Calculated properties

r2SCAN+rVV10 run on RbCuCl₃ in #15, at 300 K finished: lattice heat conductivity = 0.58 W/mK, lattice thermal conductivity κ_pure of isotopically pure material = 0.59 W/mK, κL at 100 nm grain size = 0.54 W/mK, lattice heat diffusivity = 0.37 mm²/s, CV per unit volume = 1.60 MJ/(m³ K), specific-heat-weighted anharmonic phonon linewidth in percent of frequency = 7.7